Formula; Space group; Method; Result
HfNbCN; P3m1; PBEsol; "unit cell volume 44.92 Å³; number of atoms in the cell 4"
Pd8Ag; I4/mmm; EAM (force field); "cell volume V (Z = 2) 268.6 Å³; volume per atom 14.92 Å³"